DFT results

Calculations on Hf$_2$IrO$_8$V (Cmm2, No. 35) with r2SCAN yield a lowest optical phonon frequency at Γ (imaginary shown as negative) of 75.99 cm-1, an average linear CTE at 300 K of 2.783 ppm/K, a Gruneisen gamma at 300 K of 0.745, a C$_p$ at 300 K of 224.4 J/(mol K) and an entropy S at T = 298.15 K of 219.5 J/(mol K). Calculations on YAl2Si2 (P-3m1) with r2SCAN yield an electron-phonon coupling parameter λ$_{ep}$ of 0.28, a relative contribution of the three lowest phonon branches to λ of 36 %, a superconducting transition temperature of 0.00 K, a T$_c$ (anisotropic) of 0.00 K, an electronic heat capacity coefficient renormalised by electron-phonon coupling of 4.6 mJ/(K² mol of formula units) and a Fermi-level density of states g(E$_F$) summed over spin of 0.31 per eV per atom. In experiments on it, the Sommerfeld coefficient is 5.9 mJ/(mol K²) (CaAl2Si2 type, polycrystal, trace of Al impurity, relaxation calorimetry). With PBEsol+DMFT, we obtain for C$_4$NbSi$_3$ (P3m1, No. 156) a γ$_{el}$ of 6.600 mJ/(mol K²). With PBEsol+DMFT, we obtain for NbO$_5$W (C2/c, No. 15) a γ$_{el}$ of 10.087 mJ/(mol K²).